Calculated properties

Crystal; Space group; Method; Result
FeGa; #166; r2SCAN; "average self-force constant of Fe 140 N/m; average self-force constant of Ga 112 N/m"
Zn2V3O8; C2/m; r2SCAN+U; "average self-force constant of Zn 134 N/m; average self-force constant of V 347 N/m; average self-force constant of O 218 N/m"
CaP3; #2; r2SCAN; "average self-force constant of Ca 72 N/m; average self-force constant of P 175 N/m"
B2AsP; #122; r2SCAN; "average self-force constant of B 292 N/m; average self-force constant of As 329 N/m; average self-force constant of P 363 N/m"
K2NiF6; Fm-3m; r2SCAN+U; "average self-force constant of K 37 N/m; average self-force constant of Ni 794 N/m; average self-force constant of F 151 N/m"
2H-CrSe2; -; r2SCAN+rVV10; "average self-force constant of Cr 212 N/m; average self-force constant of Se 133 N/m"
ZnAlAsS; R3m; r2SCAN; "average self-force constant of Zn 91 N/m; average self-force constant of Al 185 N/m; average self-force constant of As 195 N/m; average self-force constant of S 137 N/m"
Mg2SbN; #194; r2SCAN; "average self-force constant of Mg 136 N/m; average self-force constant of Sb 41 N/m; average self-force constant of N 204 N/m"